{"compound": "orthorhombic VP2O7", "space_group": "Fdd2", "method": "r2SCAN+U", "cell volume [Å³]": 1027, "number of atoms in the cell": 80, "volume per atom [Å³]": 12.84}
{"compound": "monoclinic SnSrSe2", "space_group": "Cm", "method": "PET-OMAD-S (machine-learned potential)", "unit cell volume [Å³]": 227.5, "number of formula units Z": 2}
{"compound": "rhombohedral B2NAs", "space_group": "R3m", "method": "DFT-PBEsol", "unit cell volume (hexagonal axes, Z = 6) [Å³]": 230.7}
{"compound": "MoPd3", "space_group": "Pmmn", "method": "DFT (r2SCAN)", "unit cell volume [Å³]": 118.6, "number of atoms in the cell": 8, "volume per atom [Å³]": 14.82}
{"compound": "Ge2BiGaTe5", "space_group": "P3m1", "method": "rev-vdW-DF2", "unit-cell volume (Z = 1) [Å³]": 262.7, "volume per atom [Å³]": 29.19}
{"compound": "tetragonal Li5LuF8", "space_group": "I-4m2", "method": "optB88-vdW", "volume of the conventional unit cell [Å³]": 282.9, "number of atoms in the cell": 28, "volume per atom [Å³]": 10.10}
{"compound": "monoclinic TiCuBi2O6", "space_group": "P21/c", "method": "r2SCAN+U", "unit-cell volume [Å³]": 245.8, "number of formula units Z": 2}
{"compound": "1T-hafnium disulphide", "method": "optB86b-vdW", "unit cell volume (3 atoms) [Å³]": 66.27}
{"compound": "FeNb2O3", "space_group": "P4/mmm", "method": "DFT (r2SCAN)", "cell volume [Å³]": 70.98, "number of formula units Z": 1}
{"compound": "trigonal Sn4SiGe3", "space_group": "P3m1", "method": "DFT (r2SCAN)", "unit cell volume [Å³]": 226.7, "number of formula units Z": 1, "volume per atom [Å³]": 28.34}
{"compound": "perovskite VMnO3", "space_group": "Pnma", "method": "r2SCAN+U", "unit-cell volume (20 atoms) [Å³]": 200.0, "volume per atom [Å³]": 10.00}
{"compound": "TaIr2Cu", "space_group": "I4/mmm", "method": "DFT (r2SCAN)", "volume of the unit cell [Å³]": 115.6, "number of atoms in the cell": 8}
{"compound": "rhombohedral AlZn3PS3", "space_group": "R3m", "method": "DFT (r2SCAN)", "volume of the unit cell (hexagonal axes, 24 atoms) [Å³]": 475.7, "volume per atom [Å³]": 19.82}
{"compound": "trigonal PbGe6Si", "space_group": "P3m1", "method": "DFT (r2SCAN)", "unit cell volume [Å³]": 195.8, "number of formula units Z": 1, "volume per atom [Å³]": 24.47}
{"compound": "trigonal Pb2Cd2EuSr", "space_group": "P3m1", "method": "DFT (r2SCAN)", "unit-cell volume [Å³]": 178.9, "number of formula units Z": 1}
{"compound": "trigonal Mg4SiGeO8", "space_group": "P3m1", "method": "r2SCAN+D3(BJ)", "cell volume [Å³]": 147.2, "number of formula units Z": 1}
{"compound": "monoclinic Au2SrBa3O4Br2", "space_group": "Cm", "method": "DFT (r2SCAN)", "unit-cell volume [Å³]": 625.9, "number of formula units Z": 2}
{"compound": "rhombohedral AgSr4F10", "space_group": "R-3m", "method": "DFT (r2SCAN)", "cell volume (hexagonal axes) [Å³]": 701.1, "number of atoms in the cell": 45, "volume per atom [Å³]": 15.58}
{"compound": "monoclinic Ga2AgCuPo2Se2", "space_group": "C2", "method": "r2SCAN+rVV10", "volume of the unit cell (16 atoms) [Å³]": 431.0, "volume per atom [Å³]": 26.94}
{"compound": "rhombohedral ordered Ba0.5Ca0.5F", "space_group": "R-3m", "method": "DFT (r2SCAN)", "cell volume V (hexagonal axes) [Å³]": 315.6, "number of atoms in the cell": 12, "volume per atom [Å³]": 26.30}
{"compound": "rock-salt magnesium sulphide", "space_group": "Fm-3m", "method": "DFT-PBE", "cell volume [Å³]": 143.0, "number of formula units Z": 4}
{"compound": "wurtzite magnesium telluride", "method": "MACE-MPA-0 (machine-learned potential)", "volume of the unit cell [Å³]": 137.9, "number of atoms in the cell": 4, "volume per atom [Å³]": 34.48}
{"compound": "hexagonal Zn2Hf", "space_group": "P6/mmm", "method": "TM", "unit-cell volume (3 atoms) [Å³]": 48.62, "volume per atom [Å³]": 16.21}
{"compound": "rhombohedral Sc2CF2", "space_group": "R-3m", "method": "r2SCAN+D3(BJ)", "unit-cell volume (hexagonal axes) [Å³]": 194.3, "number of atoms in the cell": 15, "volume per atom [Å³]": 12.96}
{"compound": "rutile magnesium difluoride", "space_group": "P42/mnm", "method": "WC", "cell volume [Å³]": 66.86, "number of atoms in the cell": 6, "volume per atom [Å³]": 11.14}
{"compound": "Pb2IrO3", "space_group": "Immm", "method": "SevenNet-0 (machine-learned potential)", "unit cell volume [Å³]": 191.6, "number of formula units Z": 2, "volume per atom [Å³]": 15.96}
{"compound": "rhombohedral AlPtO2", "space_group": "R-3m", "method": "DFT-PBE", "unit-cell volume (hexagonal axes, 12 atoms) [Å³]": 128.0, "volume per atom [Å³]": 10.67}
{"compound": "tetragonal Al2CuSe4", "space_group": "P-42m", "method": "mBEEF", "volume of the unit cell [Å³]": 166.5, "number of atoms in the cell": 7, "volume per atom [Å³]": 23.79}
{"compound": "tetragonal Ag3TiZr2", "space_group": "P4/mmm", "method": "SevenNet-l3i5 (machine-learned potential)", "unit-cell volume [Å³]": 114.5, "number of atoms in the cell": 6}
{"compound": "tetragonal barium manganese arsenide", "space_group": "I4/mmm", "method": "r2SCAN+rVV10", "unit cell volume [Å³]": 229.2, "number of atoms in the cell": 10}
{"compound": "rhombohedral ordered Ge0.4Si0.6", "space_group": "R-3m", "method": "DFT (r2SCAN)", "cell volume (hexagonal axes, 30 atoms) [Å³]": 632.7, "volume per atom [Å³]": 21.09}
{"compound": "monoclinic europium(III) tungstate", "space_group": "C2/c", "method": "DFT (r2SCAN)", "cell volume [Å³]": 950.6, "number of formula units Z": 4, "volume per atom [Å³]": 13.98}